Within r2SCAN+SOC, TaNb6Au (space group Pm-3) (remark: doubtful: the average over energy may be far from the value at the Fermi level itself, and can even change the other way) is found to have a D(E) averaged from about 0.2 eV below to about 0.2 eV above E_F of 1.270 states/eV per atom.